Simulation summary

Within r2SCAN, Zr₂PdSi₂ (space group C2/m) is found to have an elastic constant (C46) of 6.2 GPa.

Y₈Te (space group P6̄2m) was studied in r2SCAN, where its largest spin moment within a sphere equals 0.23 μB, its mean spin splitting in the top 1 eV of filled states equals 0.004 eV, its mean spin splitting in the bottom 1 eV of empty states equals 0.007 eV, its largest spin polarisation of a current equals 0.0 % and its best other order less best altermagnet equals 6.8 meV per magnetic atom.

Within r2SCAN, CuZn2F6 (space group P21/c) (at 300 K) is found to have a median free path (heat carriers) of 11 nm, a median speed (heat carriers) of 2.2 km/s and a median lifetime (heat carriers) of 4.1 ps.

Ca3IrIn (space group Fmmm) was studied in r2SCAN, where its states at the Fermi level equals 0.56 per eV per atom.

Mg₃TaRh₄ (space group R3̄m) was studied in r2SCAN, where its theoretical band gap with spin-orbit coupling equals 0.00 eV.

Within HSE06 with spin–orbit coupling, n-type carriers in Sr₆TeSe₂S₃ (space group C2/m) is found to have a Seebeck coefficient at 600 K (doping 1e+18 per cm³) of -579 μV/K, a Seebeck coefficient at 600 K (doping 1e+19 per cm³) of -381 μV/K, a Seebeck coefficient at 600 K (doping 1e+20 per cm³) of -193 μV/K and a Seebeck coefficient at 600 K (doping 1e+21 per cm³) of -53 μV/K.

Within r2SCAN+U, FeTiO₃F (space group Cc) is found to have a formation energy of -2.69 eV/atom.

Mn₂PdO₆ (space group P3̄1m) (at 600 kelvin) was studied in r2SCAN+U+rVV10, where its median free path (heat carriers) equals 45 nm, its median speed (heat carriers) equals 4.6 km/s and its median lifetime (heat carriers) equals 9.6 ps.

A (111) slab of Mn₂FeB₂ (space group Cmmm) was studied in r2SCAN, where its work function equals 4.61 eV.

Within HSE06, BiInCl₄ (space group C2/c) is found to have a theoretical band gap of 3.01 eV.

Within r2SCAN, K₃InF₆ (space group P2₁/c) is found to have a formation energy of -3.00 eV/atom.

SrPdS (space group I4₁md) was studied in PET-OMat-S (machine-learned potential), where its shear modulus (Hill average) equals 24.86 GPa, its Young's modulus (Hill average) equals 66.59 GPa, its elastic constant C11 equals 104.5 GPa, its elastic constant C12 equals 42.59 GPa, its elastic constant C13 equals 53.22 GPa and its elastic constant C33 equals 117.5 GPa.

AgIn2Te3 (space group Imm2) was studied in r2SCAN+rVV10 (remark: metallic, and in good metals electrons carry most of the heat), where its bulk over shear modulus equals 2.74, its longitudinal sound speed equals 2.81 km/s, its transverse sound speed equals 1.39 km/s, its mean sound speed equals 1.56 km/s, its Debye temperature equals 144 K and its minimum lattice thermal conductivity equals 0.30 W/(m K).

CaS₂O₆ (space group R3) was studied in r2SCAN+D3(BJ), where its lowest optical phonon at the zone centre (negative if imaginary) equals 96.04 cm⁻¹.

KNaCa₂Cl₆ (space group R3) was studied in r2SCAN+rVV10, where its electron mass (in the ab plane) equals 0.45 m_e and its electron mass (along c) equals 0.50 m_e.

Within r2SCAN+U and HSE06, Y₂MnSbO₇ (space group Imma) is found to have a strongest infrared line of 398 cm-1, a strongest infrared line's intensity of 1591 km/mol, a total infrared intensity of 9229 km/mol and a highest polar longitudinal frequency of 756 cm-1.